Simulation summary

1. LiThAlSi2 (space group #119): r2SCAN meta-GGA mean Bader charge (Li) 0.84 e, mean Bader charge (Th) 1.58 e, mean Bader charge (Al) 1.39 e, mean Bader charge (Si) -1.90 e
2. Ir2CuSi (space group Fm-3m): r2SCAN meta-GGA energy of formation -0.36 eV per atom
3. 211 MAX phase Nb2AlC: vdW-DF-cx volume 14.4 Å³ per atom
4. Ti3SnO8 (space group #3), conduction-band electrons: HSE06 with spin–orbit coupling Seebeck coefficient at 600 K (doping 1e+18 per cm³) -650 μV/K, Seebeck coefficient at 600 K (doping 1e+19 per cm³) -452 μV/K, Seebeck coefficient at 600 K (doping 1e+20 per cm³) -259 μV/K, Seebeck coefficient at 600 K (doping 1e+21 per cm³) -106 μV/K
5. Eu3ZnNb2O9 (space group #164): HSE06 hybrid DFT calculated band gap 1.60 eV
6. TaNbMn2 (space group #123): PBEsol+DMFT largest lasting moment of a d shell in the paramagnet 0.067 μB, largest instantaneous moment of a d shell 1.792 μB, mass enhancement of the quasiparticles 1.211
7. YTiGe (space group #139): r2SCAN meta-GGA mean Bader basin volume (Y) 17.4 Å³, mean Bader basin volume (Ti) 15.0 Å³, mean Bader basin volume (Ge) 31.1 Å³
8. CrTa2O6 (space group P21/c): r²SCAN+U shear modulus 82.3 GPa, Young's modulus 213 GPa, Poisson ratio 0.29, density 8.10 g/cm³, hydrostatic bulk modulus 169 GPa, universal anisotropy index 0.81
9. InSnS3 (space group P-31m): r²SCAN+rVV10 bulk over shear modulus 2.95, longitudinal sound speed 3.23 km/s, transverse sound speed 1.56 km/s, mean sound speed 1.76 km/s, Debye temperature 180 K, minimum lattice thermal conductivity 0.42 W/(m K)
10. Ce3Pu2O9 (space group #119): HSE06 hybrid DFT calculated least direct gap 0.19 eV
11. C8H5F3O2 (space group #14): r²SCAN+rVV10 nearest neighbours (H–O) 1.01 Å, nearest neighbours (C–H) 1.08 Å, nearest neighbours (C–O) 1.23 Å, nearest neighbours (C–F) 1.35 Å, nearest neighbours (C–C) 1.39 Å
12. Cs4HgP2 (space group #166): GAM bulk modulus 12 GPa
13. Ag2HfTe3 (space group #11): r²SCAN+rVV10 gap slope with pressure -51.7 meV/GPa, calculated gap slope with log volume 1.08 eV, calculated least direct gap slope with log volume 1.16 eV, hydrostatic bulk modulus 20.9 GPa
14. Rb3Al2As3 (space group #11): r²SCAN+rVV10 electron mass (along b) 0.27 m_e, electron mass (at 8° from c) 0.29 m_e, electron mass (at 8° from the normal to the bc plane) 0.58 m_e
15. Ca2TaN3 (space group #36), 600 K: r2SCAN meta-GGA lattice thermal conductivity within one 100 nm grain (a) 3.8 W/(m K), lattice thermal conductivity within one 100 nm grain (b) 3.9 W/(m K), lattice thermal conductivity within one 100 nm grain (c) 6.3 W/(m K)
16. Hf4TiAl3 (space group Fmmm): SevenNet-l3i5 (machine-learned potential) shear modulus (Hill average) 29.15 GPa, Young's modulus (Hill average) 80.82 GPa, Poisson's ratio (Hill average) 0.386, longitudinal speed of sound in a polycrystal 4.142 km/s, transverse speed of sound in a polycrystal 1.784 km/s, elastic Debye temperature 224.5 K